- red P2Zn: r²SCAN u_rms of Zn along c at 298 K 0.089 angstrom, Zn RMS displacement ⊥ c at 298 K 0.092 angstrom, u_rms of P along c at 298 K 0.081 angstrom, P RMS displacement ⊥ c at 298 K 0.079 angstrom
- HIOPb [Pnma]: r²SCAN rms vibrational amplitude of H in the a direction at 298 K 0.220 angstrom, u_rms(H) along b at 298 K 0.237 angstrom, u_rms of H along c at 298 K 0.197 angstrom, rms vibrational amplitude of I in the a direction at 298 K 0.149 angstrom, u_rms(I) along b at 298 K 0.141 angstrom, u_rms of I along c at 298 K 0.148 angstrom
- CuDyOSe [P4/nmm]: r²SCAN u_rms of Se along c at 298 K 0.091 angstrom, Se RMS displacement ⊥ c at 298 K 0.097 angstrom
- Tb3SbO7 [Cmcm]: r²SCAN rms vibrational amplitude of Tb in the a direction at 298 K 0.094 angstrom, u_rms(Tb) along b at 298 K 0.066 angstrom, u_rms of Tb along c at 298 K 0.063 angstrom, rms vibrational amplitude of Sb in the a direction at 298 K 0.053 angstrom, u_rms(Sb) along b at 298 K 0.049 angstrom, u_rms of Sb along c at 298 K 0.047 angstrom
- Gd3O6Y [R-3]: r²SCAN u_rms of Gd along c at 298 K 0.068 angstrom, Gd RMS displacement ⊥ c at 298 K 0.063 angstrom, u_rms of Y along c at 298 K 0.069 angstrom, Y RMS displacement ⊥ c at 298 K 0.065 angstrom, u_rms of O along c at 298 K 0.085 angstrom, O RMS displacement ⊥ c at 298 K 0.078 angstrom
- Ni2P4Sr [Fddd]: r²SCAN rms vibrational amplitude of Sr in the a direction at 298 K 0.091 angstrom, u_rms(Sr) along b at 298 K 0.077 angstrom, u_rms of Sr along c at 298 K 0.133 angstrom, rms vibrational amplitude of Ni in the a direction at 298 K 0.078 angstrom, u_rms(Ni) along b at 298 K 0.086 angstrom, u_rms of Ni along c at 298 K 0.071 angstrom
- AgF6Sr2 [Cmce]: r²SCAN rms vibrational amplitude of F in the a direction at 298 K 0.122 angstrom, u_rms(F) along b at 298 K 0.119 angstrom, u_rms of F along c at 298 K 0.119 angstrom
- HfMnO12S3 [R3c]: r2SCAN+U u_rms of O along c at 298 K 0.147 angstrom, O RMS displacement ⊥ c at 298 K 0.154 angstrom
- rhombohedral DyFO: r²SCAN u_rms of Dy along c at 298 K 0.062 angstrom, Dy RMS displacement ⊥ c at 298 K 0.061 angstrom, u_rms of O along c at 298 K 0.074 angstrom, O RMS displacement ⊥ c at 298 K 0.071 angstrom, u_rms of F along c at 298 K 0.083 angstrom, F RMS displacement ⊥ c at 298 K 0.088 angstrom
- Au3P7Sn [P2_1/m]: r²SCAN rms vibrational amplitude of Au in the a direction at 298 K 0.090 angstrom, u_rms(Au) along b at 298 K 0.120 angstrom, u_rms of Au along c at 298 K 0.087 angstrom, rms vibrational amplitude of Sn in the a direction at 298 K 0.083 angstrom, u_rms(Sn) along b at 298 K 0.085 angstrom, u_rms of Sn along c at 298 K 0.083 angstrom
- CrO4U [Pbcn]: r2SCAN+U rms vibrational amplitude of O in the a direction at 298 K 0.082 angstrom, u_rms(O) along b at 298 K 0.079 angstrom, u_rms of O along c at 298 K 0.079 angstrom
- CsF5PdRb2 [P4/mbm]: r²SCAN u_rms of Cs along c at 298 K 0.182 angstrom, Cs RMS displacement ⊥ c at 298 K 0.149 angstrom, u_rms of Rb along c at 298 K 0.135 angstrom, Rb RMS displacement ⊥ c at 298 K 0.127 angstrom, u_rms of Pd along c at 298 K 0.106 angstrom, Pd RMS displacement ⊥ c at 298 K 0.115 angstrom